formula; symmetry; system; theory; result
RbCdCO₃F; P-6c2; Cs replacing Rb (Cs_Rb), 1 in every 6 substituted; DFT (r2SCAN); ΔE_sub 0.15 eV
CaEu₂UN₄; I4/mmm; -; DFT (r2SCAN); calculated full band gap of the gapped spin channel 1.63 eV